First-principles data

At the PET-MAD-S 1.6 (machine-learned potential) level, K2HfF4Cl2 (space group C2/m) shows a conventional cell volume (Z = 2) of 365.6 Å³. At the r2SCAN+rVV10 level, CuFeSiO4 (space group I-4, no. 82) shows a cell volume V of 171.6 Å³ and a number of atoms in the cell of 14. At the r2SCAN+rVV10 level, Li2MgPb (space group Fm-3m) shows a conventional cell volume (Z = 4) of 306.1 Å³. At the SevenNet-0 (machine-learned potential) level, In3PAsSb (space group Imm2, no. 44) shows a unit cell volume of 367.1 Å³ and a number of formula units Z of 2. At the PBEsol level, CaSc2Si2 (space group Cmce, no. 64) shows a volume of the conventional unit cell (80 atoms) of 1677 Å³. At the r2SCAN level, RbCuTe (space group P6_3/mmc, no. 194) shows a unit cell volume of 185.8 Å³ and a number of atoms in the cell of 6. At the LDA level, GeSc2Te2S2 (space group I-4m2, no. 119) shows a volume of the conventional unit cell (14 atoms) of 320.1 Å³. According to PBEsol, Dy2Ga5Al2Ge5 (space group P1, no. 1) has a conventional cell volume of 311.6 Å³ and a number of atoms in the cell of 14. According to HISS+SOC, W3Si4 (space group I4/mmm) has a unit cell volume of 189.3 Å³ and a number of formula units Z of 2. At the SevenNet-l3i5 (machine-learned potential) level, NiTa2 (space group Fm-3m, no. 225) shows a unit cell volume (12 atoms) of 205.3 Å³. According to r2SCAN, rutile TaO2 has a unit-cell volume (6 atoms) of 70.26 Å³. At the PBE level, Ti3W2B10 (space group R-3m) shows a unit cell volume (hexagonal axes) of 396.5 Å³, a number of atoms in the cell of 45 and a volume per atom of 8.810 Å³. At the PET-OMat-S (machine-learned potential) level, SrHfAs2O8 (space group P-3m1) shows a conventional cell volume (12 atoms) of 188.9 Å³. At the LDA level, NiSnI6 (space group R3) shows a cell volume V (hexagonal axes) of 776.7 Å³, a number of atoms in the cell of 24 and a volume per atom of 32.36 Å³. At the BLYP level, WMoGeSi3 (space group Amm2, no. 38) shows a conventional cell volume of 177.8 Å³ and a number of atoms in the cell of 12. According to r2SCAN+rVV10, W2TiMoS8 (space group Pmm2) has a volume of the conventional unit cell (12 atoms) of 219.7 Å³. According to PBEsol, AuCu2 (space group C2/m) has a unit-cell volume (Z = 4) of 159.5 Å³. According to SevenNet-l3i5 (machine-learned potential), BaNaN (space group I4mm) has a volume of the unit cell of 131.6 Å³ and a number of formula units Z of 2. According to r2SCAN, YCu4Ge2 (space group P4_2/mnm, no. 136) has a volume of the conventional unit cell (14 atoms) of 211.1 Å³ and a volume per atom of 15.08 Å³. At the PBEsol level, Pt3Ni3Ge2Si (space group P-62m) shows a volume of the unit cell (9 atoms) of 117.7 Å³. According to r2SCAN, Cu2Sn2AsP2Sb (space group C2, no. 5) has a unit cell volume of 377.5 Å³ and a number of atoms in the cell of 16. According to r2SCAN, Sc4CP2 (space group Pbam, no. 55) has a cell volume (Z = 2) of 250.9 Å³. At the PET-MAD-S 1.6 (machine-learned potential) level, YPdZn (space group P-62m, no. 189) shows a cell volume V of 175.3 Å³ and a number of atoms in the cell of 9. According to r2SCAN, V20PdSi4C7 (space group Cmm2, no. 35) has a unit cell volume (Z = 2) of 709.8 Å³ and a volume per atom of 11.09 Å³. At the r2SCAN level, La2PdCu3 (space group Pmm2) shows a unit-cell volume of 126.8 Å³ and a number of atoms in the cell of 6. At the PET-OMAD-S (machine-learned potential) level, InGaN2 (space group Cm) shows a cell volume V (16 atoms) of 213.8 Å³. At the r2SCAN level, L12 Pt3In shows a unit cell volume (4 atoms) of 64.68 Å³. According to PBE, LiMgPdSn-type FeCoRuSi has a volume of the conventional unit cell of 193.1 Å³ and a number of formula units Z of 4. According to r2SCAN, Mg2Si2SbP3 (space group C2) has a volume of the unit cell (16 atoms) of 365.4 Å³. According to r2SCAN, Ti3Al (space group P6_3/mmc, no. 194) has a unit cell volume (Z = 2) of 132.5 Å³. At the r2SCAN level, CaMoSe4 (space group I4_1/a, no. 88) shows a conventional cell volume of 668.9 Å³ and a number of atoms in the cell of 24. At the PET-OMat-S (machine-learned potential) level, HfNbInAl (space group P4mm, no. 99) shows a cell volume V of 77.00 Å³ and a number of formula units Z of 1.